Formula, Symmetry, System, Theory, Remark, Result
HfZr3VN5, No. 107, "neutral Zr-site vacancy (site 2 of 3), 50-atom cell", r2SCAN+rVV10, not the ground state, density of electronic states g(E) within roughly 0.4 eV on either side of the Fermi level 0.331 states/eV per atom; degree of spin polarisation around EF 28.77 %; net spin magnetisation per cell 11.34 μ_B; maximum spin magnetic moment on a single atom 1.979 μ_B
BaAg2GaAl, Imm2, -, r²SCAN, -, ρλ along the worst axis 22.7 ×10⁻¹⁶ Ω m²
Fr2NaFeF6, No. 225, -, r2SCAN+U shifted to the HSE06 gap, -, optical absorption edge at 10 μm⁻¹ (direct transitions only) 5.91 eV; α_direct at λ = 589 nm 0.00 per μm; theoretical maximum power conversion efficiency of a 0.5 μm thick solar cell from direct absorption 0.0 %
Sr2Zn2As3, No. 12, -, r2SCAN + SOC, "The undoped crystal's own electrons and holes change the coefficient by 10 μV/K or more up to 10¹⁹ per cm³ at 600 K and up to 10¹⁹ at 900 K, and the second set's often at heavier doping and lower temperature too. Those values hang on the gap, and on giving electrons and holes the same relaxation time. r2SCAN usually makes a gap too narrow. HSE06 gives these bands a gap of 0.65 eV", intrinsic conductivity per unit relaxation time (σ/τ) along the best-conducting principal axis at T = 300 K 0.0072 ×10¹⁸ per Ω m s; intrinsic conductivity per unit relaxation time (σ/τ) along the best-conducting principal axis at T = 600 K 0.50 ×10¹⁸ per Ω m s; intrinsic conductivity per unit relaxation time (σ/τ) along the best-conducting principal axis at T = 900 K 2.5 ×10¹⁸ per Ω m s; intrinsic conductivity per relaxation time σ/τ at 300 K along the second most conductive axis 0.0041 ×10¹⁸ per Ω m s; intrinsic conductivity per relaxation time σ/τ at 600 K along the second most conductive axis 0.25 ×10¹⁸ per Ω m s; intrinsic conductivity per relaxation time σ/τ at 900 K along the second most conductive axis 1.1 ×10¹⁸ per Ω m s
Y4ZnS2, No. 63, -, r²SCAN, -, ρ_calc 4.76 g/cm3
L12 Ag3In, -, "substitutional Ga on the In site, 1 in 8", GGA-PBEsol, -, substitution energy 0.18 eV
Zn5Al, Cmmm, -, r²SCAN, -, theoretical E_gap 0.00 eV
RbMoO3(IO3), No. 33, "substitutional Ba on the Rb site, in equilibrium with the phases into which the crystal would decompose", r2SCAN with HSE06 band edges, further charges may be stable, defect formation energy at the valence band maximum (q = +1) -1.22 eV; defect formation energy at the valence band maximum (q = 0) 1.68 eV